When Sc2SnTe3Se (R3m) is calculated with r2SCAN, the unit cell volume (hexagonal axes, Z = 3) is 636.1 Å³ and the volume per atom is 30.29 Å³.